Computed values

Q: What does LDA give for a (0 0 1) slab of monoclinic Rh₂Pt₅ (space group C2/m, No. 12) (18.2-Å-thick slab)?
A: The DOS near EF (about ±0.2 eV) is 1.915 states/eV per atom.

Task: estimate the HSE06 result for Fe on Ga's site next to Sn on Ga's site in β-Ga2O3 (space group C2/m).
Answer: net magnetic moment of the defect with charge +1 5 μ_B and net magnetic moment of the defect with charge 0 4 μ_B

Q: What does HSE06 with spin–orbit coupling give for half-Heusler YPdBi (space group F-43m)?
A: The 300 K thermoelectric power (TEP) without doping is 50 uV/K, the 600 K thermoelectric power (TEP) without doping is 0 uV/K and the 900 K thermoelectric power (TEP) without doping is -17 uV/K.

Task: estimate the TASK result for ZrPtS4 (space group P2/m) (+1% uniaxial strain along [001], other dimensions held).
Answer: conduction-band effective mass 0.50 m₀

Task: estimate the r2SCAN result for inverse Heusler Fe₂RuSi.
Answer: DOS at EF 0.47 per eV per atom

Task: estimate the HSE06 result for monoclinic RbMn(CN)₃ (space group P2₁/c, No. 14).
Answer: calculated Eg^dir 2.24 eV

Task: estimate the r2SCAN result for ZrPdAs2 (space group P4/nmm).
Answer: Vzz(Zr) -1.36 ×10²¹ V/m², Zr quadrupolar asymmetry parameter ηQ 0.00, magnitude of the Zr quadrupole coupling constant 5.79 MHz and highest NQR transition frequency for Zr 1.74 MHz

Q: What does r²SCAN+rVV10 give for orthorhombic Cu₂CdSiSe₃S (space group Pmn2₁, No. 31)?
A: The formation energy is -0.51 eV/atom.

Task: estimate the HSE06 result for monoclinic ZrVO₄ (space group P2/c, No. 13).
Answer: magnetic moment per atom 0.00 Bohr magnetons per atom

Task: estimate the r2SCAN result for hexagonal Sc₃IrAl₃Ge₂ (space group P6̄2m, No. 189).
Answer: formation energy -0.96 eV/atom

Q: What does r2SCAN give for Y2CoNiSn4 (space group Pm)?
A: The Y 4d orbital occupancy per atom is 2.1, the Y 4d-band center vs. EF (occupied states) is -2.48 eV, the Co 3d orbital occupancy per atom is 8.0, the Co 3d-band center vs. EF (occupied states) is -1.93 eV, the Ni 3d orbital occupancy per atom is 8.9 and the Ni 3d-band center vs. EF (occupied states) is -2.16 eV.

Task: estimate the r2SCAN result for the (121) surface of ErZn2 (space group Imma).
Answer: E_surf 1.26 J m-2